{"formula": "Mg5CuAg6", "sg": "Immm", "xc": "DFT (r2SCAN)", "Cu 3d orbital occupancy per atom": 9.8, "centre of gravity of the occupied Cu 3d states with respect to the Fermi energy [eV]": -2.49, "Ag 4d orbital occupancy per atom": 9.9, "centre of gravity of the occupied Ag 4d states with respect to the Fermi energy [eV]": -5.33}
{"formula": "hexagonal Ce₃GeNaS₇", "sg": "P6₃", "xc": "DFT (r2SCAN)", "S 3p orbital occupancy per atom": 4.7, "occupied S 3p band center relative to the valence band maximum [eV]": -3.03}
{"formula": "monoclinic CaCd₂Rb₂Te₄", "sg": "C2/m", "xc": "r²SCAN+rVV10", "Rb 4p orbital occupancy per atom": 6.0, "occupied Rb 4p band center relative to the valence band maximum [eV]": -11.30, "Cd 4d orbital occupancy per atom": 10, "occupied Cd 4d band center relative to the valence band maximum [eV]": -8.57, "Te 5s orbital occupancy per atom": 1.9, "occupied Te 5s band center relative to the valence band maximum [eV]": -10.35}
{"formula": "cubic MoRhZr₂", "sg": "Fm3̄m", "xc": "DFT (r2SCAN)", "Zr 4d orbital occupancy per atom": 2.9, "centre of gravity of the occupied Zr 4d states with respect to the Fermi energy [eV]": -1.99, "Mo 4d orbital occupancy per atom": 5.6, "centre of gravity of the occupied Mo 4d states with respect to the Fermi energy [eV]": -1.24, "Rh 4d orbital occupancy per atom": 8.2, "centre of gravity of the occupied Rh 4d states with respect to the Fermi energy [eV]": -2.86}
{"formula": "tetragonal Fe₃In₂La₁₂", "sg": "I4/mmm", "xc": "DFT (r2SCAN)", "In 5s orbital occupancy per atom": 1.2, "centre of gravity of the occupied In 5s states with respect to the Fermi energy [eV]": -5.37, "In 5p orbital occupancy per atom": 2.3, "centre of gravity of the occupied In 5p states with respect to the Fermi energy [eV]": -1.29}
{"formula": "monoclinic F₁₂RaSb₂", "sg": "C2", "xc": "r²SCAN+rVV10", "Sb 5s orbital occupancy per atom": 0.6, "occupied Sb 5s band center relative to the valence band maximum [eV]": -6.50, "Sb 5p orbital occupancy per atom": 0.8, "occupied Sb 5p band center relative to the valence band maximum [eV]": -3.39, "F 2p orbital occupancy per atom": 5.6, "occupied F 2p band center relative to the valence band maximum [eV]": -1.33}
{"formula": "C8H14ClNO", "sg": "P21", "xc": "r²SCAN+rVV10", "C 2p orbital occupancy per atom": 2.9, "occupied C 2p band center relative to the valence band maximum [eV]": -4.36, "H 1s orbital occupancy per atom": 0.6, "occupied H 1s band center relative to the valence band maximum [eV]": -5.65, "O 2p orbital occupancy per atom": 5.0, "occupied O 2p band center relative to the valence band maximum [eV]": -4.29}
{"formula": "trigonal CeCu₂LiP₂", "sg": "P3̄m1", "xc": "DFT (r2SCAN)", "Ce 5d orbital occupancy per atom": 2.2, "Ce 4f orbital occupancy per atom": 1.2, "centre of gravity of the occupied Ce 4f states with respect to the Fermi energy [eV]": -0.30, "Cu 3d orbital occupancy per atom": 9.7, "centre of gravity of the occupied Cu 3d states with respect to the Fermi energy [eV]": -3.57, "P 3p orbital occupancy per atom": 4.1}
{"formula": "tetragonal LaNiPdSbSn", "sg": "P4/nmm", "xc": "DFT (r2SCAN)", "Sb 5s orbital occupancy per atom": 1.5, "centre of gravity of the occupied Sb 5s states with respect to the Fermi energy [eV]": -10.12, "Sb 5p orbital occupancy per atom": 3.6, "centre of gravity of the occupied Sb 5p states with respect to the Fermi energy [eV]": -3.60}
{"formula": "trigonal Al₂HfPd₃", "sg": "P3̄m1", "xc": "DFT (r2SCAN)", "Hf 5d orbital occupancy per atom": 2.9, "centre of gravity of the occupied Hf 5d states with respect to the Fermi energy [eV]": -3.31, "Pd 4d orbital occupancy per atom": 9.3, "centre of gravity of the occupied Pd 4d states with respect to the Fermi energy [eV]": -4.08, "Al 3p orbital occupancy per atom": 2.3, "centre of gravity of the occupied Al 3p states with respect to the Fermi energy [eV]": -3.75}
{"formula": "LaPtGa3", "sg": "I-4m2", "xc": "DFT (r2SCAN)", "Ga 4s orbital occupancy per atom": 1.0, "centre of gravity of the occupied Ga 4s states with respect to the Fermi energy [eV]": -6.97, "Ga 4p orbital occupancy per atom": 2.1, "centre of gravity of the occupied Ga 4p states with respect to the Fermi energy [eV]": -3.31}
{"formula": "monoclinic C₁₂H₁₆N₂O₄", "sg": "P2₁/c", "xc": "r²SCAN+rVV10", "C 2p orbital occupancy per atom": 2.7, "occupied C 2p band center relative to the valence band maximum [eV]": -4.67, "H 1s orbital occupancy per atom": 0.6, "occupied H 1s band center relative to the valence band maximum [eV]": -5.41, "O 2p orbital occupancy per atom": 4.8, "occupied O 2p band center relative to the valence band maximum [eV]": -2.92}
{"formula": "CsInF4·2H2O", "sg": "C2/c", "xc": "DFT (r2SCAN)", "O 2p orbital occupancy per atom": 5.0, "occupied O 2p band center relative to the valence band maximum [eV]": -2.64, "H 1s orbital occupancy per atom": 0.3, "occupied H 1s band center relative to the valence band maximum [eV]": -5.73, "F 2p orbital occupancy per atom": 5.7, "occupied F 2p band center relative to the valence band maximum [eV]": -1.10}
{"formula": "monoclinic Ag₂In₆Sn", "sg": "C2/m", "xc": "DFT (r2SCAN)", "Sn 5s orbital occupancy per atom": 1.4, "centre of gravity of the occupied Sn 5s states with respect to the Fermi energy [eV]": -7.15, "Sn 5p orbital occupancy per atom": 2.6, "centre of gravity of the occupied Sn 5p states with respect to the Fermi energy [eV]": -3.11}
{"formula": "Sr2InReN4", "sg": "P-1", "xc": "DFT (r2SCAN)", "N 2p orbital occupancy per atom": 4.2, "occupied N 2p band center relative to the valence band maximum [eV]": -2.98}
{"formula": "Ce(IO3)2F2", "sg": "Pna21", "xc": "DFT (r2SCAN)", "Ce 5d orbital occupancy per atom": 1.3, "occupied Ce 5d band center relative to the valence band maximum [eV]": -3.59, "Ce 4f orbital occupancy per atom": 0.8, "occupied Ce 4f band center relative to the valence band maximum [eV]": -1.91, "I 5p orbital occupancy per atom": 2.2, "occupied I 5p band center relative to the valence band maximum [eV]": -4.72}